crystal  space group  functional  result  expt.
HfTaGe  I4/mmm, #139  PBE  density 12.92 g/cm³; cohesive energy 6.65 eV/atom; states at Fermi level 0.42 per eV per atom  -
NbRe  Cmme, #67  PBEsol  density 14.54 g/cm³; mean distance to the nearest neighbour 2.694 Å; lattice constant a 3.139 Å; lattice constant b 4.503 Å; lattice constant c 9.021 Å; mean distance from the Re site to its 14 nearest neighbours 2.900 Å  Nb0.5Re0.5 (alloy, σ, P42/mnm): density = 14.4 g/cm³
MnFeCoIr  F-43m, #216  r²SCAN  density 11.67 g/cm³; energy above competing phases 94 meV/atom; cohesive energy 5.19 eV/atom; states at Fermi level 0.33 per eV per atom  -
Li2TcI6  C2/m, #12  optB88-vdW  density 4.87 g/cm³  -
CuCdMnSe6  Pc, #7  r²SCAN  density 5.13 g/cm³; energy above competing phases 168 meV/atom; cohesive energy 2.87 eV/atom  -
BaZnF4  Cmc2_1, #36  r²SCAN  density 5.21 g/cm³; energy above competing phases 2 meV/atom; cohesive energy 4.58 eV/atom  -
Zr4In5N3  P-3m1  r²SCAN  density 7.40 g/cm³; cohesive energy 5.13 eV/atom; states at Fermi level 0.31 per eV per atom  -
tetragonal LaOF  -  r2SCAN+rVV10  density 6.15 g/cm³; cohesive energy 6.77 eV/atom  LaOF (phase not stated): density = 6.02 g/cm³
NaNiCo2O6  C2/m, #12  r²SCAN  density 4.38 g/cm³; cohesive energy 4.54 eV/atom; states at Fermi level 0.06 per eV per atom  -
K2Pb2S3  I2_13, #199  r²SCAN  density 4.35 g/cm³; cohesive energy 3.27 eV/atom  -
BaSr2PdO5  Immm, #71  r²SCAN  density 6.03 g/cm³; energy above competing phases 28 meV/atom; cohesive energy 4.91 eV/atom; states at Fermi level 0.12 per eV per atom  -
Li2ZrAs2  P-3m1  r²SCAN  density 4.54 g/cm³; states at Fermi level 0.06 per eV per atom  -
GdAuGe  P6_3mc, #186  r²SCAN  density 11.04 g/cm³; energy above competing phases -104 meV/atom; cohesive energy 4.66 eV/atom; states at Fermi level 0.14 per eV per atom  -
VCo2Be  Fm-3m, #225  r²SCAN  density 7.14 g/cm³; cohesive energy 4.75 eV/atom; states at Fermi level 0.30 per eV per atom  -
LiMg2Zr  P-6m2, #187  r²SCAN  density 2.80 g/cm³; energy above competing phases 84 meV/atom; cohesive energy 2.63 eV/atom; states at Fermi level 0.60 per eV per atom  -
Gd(OH)3  Cmc2_1, #36  r2SCAN+rVV10  density 5.75 g/cm³; energy above competing phases 35 meV/atom; cohesive energy 4.91 eV/atom  Gd(OH)3 (P63/m): density = 5.56 g/cm³